crystal & symmetry & system & functional & remark & result \\
\hline
RuPS & P21/c & Cl on S's site & DD-RSH-CAM & - & trap level E$_{t}$ − E$_{v}$ (+/0) 0.40 eV; donor ionization energy (+/0) 0.64 eV; acceptor ionization energy (0/−) 0.78 eV; trap depth E$_{c}$ − E$_{t}$ (0/−) 0.26 eV \\
SrMg2Bi2 & P-3m1 & Dy on Sr's site & HSE06 & 4f levels left out & trap level E$_{t}$ − E$_{v}$ (+/0) 1.13 eV; donor ionization energy (+/0) 0.00 eV \\
2H-gallium(III) antimonide & - & Mg-for-Ga substitution (Mg$_\text{Ga}$) & DD-RSH-CAM & - & acceptor ionization energy (0/−) 0.02 eV; trap depth E$_{c}$ − E$_{t}$ (0/−) 0.74 eV \\
MoCu$_{2}$Se$_{4}$ & P-42m, #111 & Nb-for-Mo substitution (Nb$_\text{Mo}$) & r²SCAN+rVV10 with HSE06 band edges & - & acceptor ionization energy (0/−) 0.13 eV; trap depth E$_{c}$ − E$_{t}$ (0/−) 1.22 eV \\
ordered GaAs$_{0.25}$P$_{0.75}$ & P-43m, #215 & P antisite on the Ga site (P$_\text{Ga}$) & r²SCAN with HSE06 band edges & - & trap level E$_{t}$ − E$_{v}$ (2+/+) 0.87 eV; trap depth E$_{c}$ − E$_{t}$ (2+/+) 1.07 eV; trap level E$_{t}$ − E$_{v}$ (+/0) 1.19 eV; donor ionization energy (+/0) 0.75 eV; acceptor ionization energy (0/−) 1.67 eV; trap depth E$_{c}$ − E$_{t}$ (0/−) 0.27 eV \\
CdBiS$_{2}$Br & C2/m, #12 & Fe-for-Cd substitution (Fe$_\text{Cd}$), Wyckoff position 2a (0, 0, 0) & r²SCAN with HSE06 band edges & - & trap level E$_{t}$ − E$_{v}$ (4+/+) 0.46 eV; trap depth E$_{c}$ − E$_{t}$ (4+/+) 2.12 eV; trap level E$_{t}$ − E$_{v}$ (+/0) 1.16 eV; donor ionization energy (+/0) 1.42 eV; acceptor ionization energy (0/−) 2.47 eV; trap depth E$_{c}$ − E$_{t}$ (0/−) 0.11 eV \\
platinum(IV) fluoride (PtF$_{4}$) & Fdd2, #43 & F self-interstitial (F$_\text{i}$) & HSE06 & - & acceptor ionization energy (0/−) 1.64 eV; trap depth E$_{c}$ − E$_{t}$ (0/−) 1.79 eV \\
Bi$_{2}$AsS$_{2}$ & C2/m, #12 & H interstitial defect (H$_\text{i}$) & HSE06 & - & trap level E$_{t}$ − E$_{v}$ (+/0) 0.68 eV; donor ionization energy (+/0) 0.00 eV \\
high-temperature monoclinic bismuth orthophosphate & - & Pb-for-Bi substitution (Pb$_\text{Bi}$) & HSE06 & - & trap level E$_{t}$ − E$_{v}$ (+/0) 1.03 eV; donor ionization energy (+/0) 4.26 eV; acceptor ionization energy (0/−) 1.03 eV; trap depth E$_{c}$ − E$_{t}$ (0/−) 4.26 eV \\
CuLa$_{3}$O$_{2}$S$_{3}$ & Pnma, #62 & H interstitial defect (H$_\text{i}$) & HSE06 & - & trap level E$_{t}$ − E$_{v}$ (+/−) 1.25 eV; trap depth E$_{c}$ − E$_{t}$ (+/−) 0.57 eV \\
MgSb$_{2}$O$_{4}$ & P4$_{2}$/mbc, #135 & N-for-O substitution (N$_\text{O}$), at (x, y, z) = (0.18, 0.68, 0.25), Wyckoff 8g & HSE06 & - & acceptor ionization energy (0/−) 1.16 eV; trap depth E$_{c}$ − E$_{t}$ (0/−) 2.26 eV \\
TiCu$_{2}$Te$_{3}$ & C2/m, #12 & Mg-for-Cu substitution (Mg$_\text{Cu}$), Wyck. 4i, x/a = 0.05, y/b = 0, z/c = 0.15 & r²SCAN with HSE06 band edges & - & trap level E$_{t}$ − E$_{v}$ (+/0) 0.28 eV; donor ionization energy (+/0) 0.12 eV \\